Simulation summary

MGGAC gives LaPtSn in P31m a density of states within about 0.4 eV of the Fermi level of 0.351 states/eV per atom. HSE06 gives Mn3FeNi4 intermetallic in P4/mmm, no. 123 a density of states within about 0.2 eV of the Fermi level of 0.217 states/eV per atom, a spin polarisation near the Fermi level of 2.55 % and a largest spin moment on one atom of 3.967 μB. r²SCAN gives RhPdPtSn intermetallic in Pmmm, no. 47 (remark: metallic, and in good metals electrons carry most of the heat) a bulk over shear modulus of 2.87, a longitudinal sound speed of 4.65 km/s, a transverse sound speed of 2.27 km/s, a mean sound speed of 2.55 km/s, a Debye temperature of 302 K and a minimum lattice thermal conductivity of 0.81 W/(m K). r²SCAN+rVV10 gives TaB2(10-11) on InNbO4(110) (remark: this method failed a lab check: work of separation) a work of separation of 1.50 J/m². HSE06 predicts that MnCo4Ga3 intermetallic in R-3m, no. 166 (-1.2% (0001) biaxial strain) (remark: doubtful: the run may have ended in a false, metastable or unconverged electronic or spin state) has a magnetic moment of 1.30 μB/atom. r²SCAN+rVV10 predicts that Ba3Nb2S7 in I4/mmm (remark: metallic, and in good metals electrons carry most of the heat) has a bulk over shear modulus of 2.02, a longitudinal sound speed of 5.25 km/s, a transverse sound speed of 2.87 km/s, a mean sound speed of 3.20 km/s, a Debye temperature of 327 K and a minimum lattice thermal conductivity of 0.72 W/(m K). r²SCAN predicts that Ni6SiSe2 in I4mm has a magnetic moment of 0.01 μB/atom. r²SCAN predicts that Zr6Ir5Pd intermetallic in P2/m, no. 10 has a colour CIELAB (L*) of 74, a colour CIELAB (a*) of 9, a colour CIELAB (b*) of 9 and a colour CIELAB (C*) of 13. As measured, B6P (R-3m) has a C33 of 360 GPa. r²SCAN predicts that B6P in R-3m, no. 166 has an elastic constant (C11) of 494 GPa, an elastic constant (C12) of 86.6 GPa, an elastic constant (C13) of 70.2 GPa, an elastic constant (C33) of 427 GPa, an elastic constant (C44) of 209 GPa and an elastic constant (C14) of -7.9 GPa. r²SCAN+rVV10 with HSE06 band edges predicts that the CaCrO4(101)/GaSb(110) heterojunction has a valence offset (film less substrate) of -3.00 eV and a conduction offset (film less substrate) of -0.0506 eV. r²SCAN+rVV10 shifted to the HSE06 gap gives C2H4N2O4 in P-1, no. 2 a refractive index at long wavelengths of 1.62, an electronic permittivity of 2.62, a refractive index at 589 nm of 1.64, a birefringence at long wavelengths of 0.336, a birefringence at 589 nm of 0.356 and a Abbe number of 41. r²SCAN gives Sc2HfAl6 in P6/mmm a nearest neighbours (Al–Al) of 2.56 Å, a nearest neighbours (Hf–Al) of 3.00 Å and a nearest neighbours (Sc–Al) of 3.01 Å. PBEsol gives MnGa intermetallic in Cmcm, no. 63 (under +3.6% shear between [100] and [010]) a density of states within about 0.2 eV of the Fermi level of 0.551 states/eV per atom, a mean Fermi velocity of 3.640 10⁵ m/s, a spin polarisation near the Fermi level of -8.77 %, a largest spin moment on one atom of 2.520 μB, an energy relative to the unstrained cell of 0.024 meV/atom and a shear stress of -0.032 GPa. PET-OMat-S (machine-learned potential) predicts that RbNaPb2Bi2 intermetallic in P3m1, no. 156 has a volume of 40.1 Å³/atom. r²SCAN predicts that BaLi2SiO4 in P6_3cm, no. 185 has a mean Bader charge (Li) of 0.89 e, a mean Bader charge (Ba) of 1.62 e, a mean Bader charge (Si) of 3.29 e and a mean Bader charge (O) of -1.67 e. r²SCAN-L gives Hg5Se4Te in R3m, no. 160 a formation energy of -0.16 eV/atom.